{"compound": "Sr₃Si₄", "space_group": "Immm, No. 71", "method": "r²SCAN", "unscreened plasma energy of free electrons [eV]": 3.13, "least unscreened plasma energy over polarisations [eV]": 2.13, "lowest plasmon [eV]": 12.73, "sunlight absorbed by an opaque piece [%]": 58, "daylight through a 10 nm film [%]": 56, "width of hyperbolic range [eV]": 0.00}
{"compound": "Y₆MnSi₂S₁₄", "space_group": "P3, No. 143", "system": "300 K", "method": "r²SCAN", "lattice thermal conductivity (a) [W/(m K)]": 1.9, "lattice thermal conductivity (b) [W/(m K)]": 1.9, "lattice thermal conductivity (c) [W/(m K)]": 2.0}
{"compound": "LaMgRh (001) surface", "space_group": "Pnma, No. 62", "system": "LaMgRh termination above Mg", "method": "r²SCAN", "outer atoms move out from slab middle (Mg) [Å]": 0.19, "outer atoms move out from slab middle (La) [Å]": -0.04, "outer atoms move out from slab middle (Rh) [Å]": -0.47}
{"compound": "In₄Ga₃AlAs₈", "space_group": "P4̄m2, No. 115", "method": "GGA-PBEsol", "elastic constant C44 [GPa]": 41.70, "Poisson's ratio (Hill average)": 0.277, "Vickers hardness (empirical estimate) [GPa]": 4.823, "longitudinal speed of sound in a polycrystal [km/s]": 4.418, "transverse speed of sound in a polycrystal [km/s]": 2.454, "elastic Debye temperature [K]": 277.0}
{"compound": "CdBeS₂", "space_group": "Pna2₁, No. 33", "system": "S monovacancy, site 4a: 0.11 0.15 0.59", "method": "r2SCAN with HSE06 band edges", "remark": "further charges may be stable", "zero phonon line (electron capture at charge +2) [eV]": 1.86, "relaxation energy (electron capture at charge +2) [eV]": 1.18, "mean phonon energy (electron capture at charge +2) [meV]": 16, "lower bound on the Huang Rhys factor (electron capture at charge +2)": 72.7, "classical barrier to nonradiative capture (electron capture at charge +2) [eV]": 0.10, "emission peak if radiative (electron capture at charge +2) [eV]": 0.68}
{"compound": "Ba₄BiTe₂Br", "space_group": "I4/mmm, No. 139", "method": "r2SCAN+rVV10", "distance to the next valence band [eV]": 0.00}
{"compound": "Ti₂Pd₃Au₄", "space_group": "C2/m, No. 12", "method": "r²SCAN", "states at the Fermi level [per eV per atom]": 0.40}
{"compound": "ScMgPt₅Si₂", "space_group": "P4/mmm, No. 123", "method": "r²SCAN", "reflectance (450 nm) [%]": 53, "reflectance (550 nm) [%]": 64, "reflectance (633 nm) [%]": 70, "reflectance (650 nm) [%]": 70}
{"compound": "BaIn₃", "space_group": "Cmcm, No. 63", "method": "r²SCAN", "unscreened plasma energy of free electrons [eV]": 3.62, "least unscreened plasma energy over polarisations [eV]": 3.06, "lowest plasmon [eV]": 10.03, "plasmonic quality −ε1/ε2 at 633 nm": 0.10, "sunlight absorbed by an opaque piece [%]": 35, "daylight through a 10 nm film [%]": 15}
{"compound": "anti-CdCl2-type Cs2O", "space_group": "R-3m", "system": "Ba on Cs's site", "method": "r2SCAN+rVV10 with HSE06 band edges", "remark": "further charges may be stable", "unpaired electrons (charge +1)": 0.00, "unpaired electrons (charge 0)": 1}
{"compound": "a-Ag₀.₁₃Ge₀.₁₆Te₀.₇₁", "method": "r2SCAN with HSE06's shift", "remark": "a learned potential made the glass", "refractive index at 1550 nm": 5.002}
{"compound": "Sr₂Pt₃ZnSn₄", "space_group": "P4̄m2, No. 115", "method": "r²SCAN", "interband ε2 (0.5 eV)": 53, "interband ε2 (0.75 eV)": 30, "interband ε2 (1 eV)": 23, "interband ε2 (1.25 eV)": 20, "interband ε2 (1.5 eV)": 18, "interband ε2 (2 eV)": 15}
{"compound": "Ta₄NbVN₆", "space_group": "P6̄, No. 174", "system": "neutral vanadium-on-Ta antisite (site 3 of 3), 36-atom cell, chemical potentials of the pure elements", "method": "r²SCAN", "defect formation energy [eV]": 0.80}
{"compound": "WRu₃", "space_group": "I4/mmm, No. 139", "method": "r²SCAN", "colour CIELAB (L*)": 86, "colour CIELAB (a*)": 0.00, "colour CIELAB (b*)": 6, "colour CIELAB (C*)": 6}
{"compound": "Mg2CoRhAs2", "space_group": "Ibam", "method": "r²SCAN", "states at the Fermi level [per eV per atom]": 0.39}
{"compound": "Ca₈Mg", "space_group": "I4/mmm, No. 139", "method": "r²SCAN", "reflectance (450 nm) [%]": 70, "reflectance (550 nm) [%]": 78, "reflectance (633 nm) [%]": 79, "reflectance (650 nm) [%]": 79}
{"compound": "P213 CoSi(111) on P63mc AlN(0001)A", "method": "r2SCAN+rVV10", "remark": "this method failed a lab check: work of separation", "work of separation [J/m²]": 4.25}
{"compound": "CoZnGa (001) surface", "space_group": "P4/nmm, No. 129", "method": "r²SCAN", "surface energy [J/m2]": 0.81}
{"compound": "HfTi₃C₂", "space_group": "Pm, No. 6", "method": "LDA", "density of states within about 0.2 eV of the Fermi level [states/eV per atom]": 0.574}
{"compound": "alpha-BaZn2As2", "space_group": "Pnma", "method": "HSE06 with spin–orbit coupling", "undoped conductivity over relaxation time (a, 600 K) [×10¹⁸ per Ω m s]": 0.0030, "undoped conductivity over relaxation time (a, 900 K) [×10¹⁸ per Ω m s]": 0.051, "undoped conductivity over relaxation time (b, 600 K) [×10¹⁸ per Ω m s]": 0.0045, "undoped conductivity over relaxation time (b, 900 K) [×10¹⁸ per Ω m s]": 0.094}
{"compound": "Si₂Te₃S", "space_group": "C2, No. 5", "method": "GGA-PBEsol", "remark": "doubtful", "mean electronic relative permittivity": 9.041, "long-wavelength refractive index (mean over directions)": 3.007}
{"compound": "amorphous Zn71In29 oxide", "method": "r2SCAN+rVV10", "remark": "a learned potential made the glass; this method failed its lab check; its conductivities tend to be low", "Allen-Feldman thermal conductivity (600 K) [W/(m K)]": 0.870}
{"compound": "3R-MoSeS", "space_group": "R3m", "system": "at 300 K", "method": "r2SCAN+rVV10", "frequency below which heat is carried (50%) [cm-1]": 81, "frequency below which heat is carried (90%) [cm-1]": 142}
{"compound": "tetragonal MgF₂", "system": "F-site O, Δμ at the growth limit of lowest defect ΔHf", "method": "r2SCAN with HSE06 band edges", "formation energy with Fermi level in mid gap [eV]": 1.57}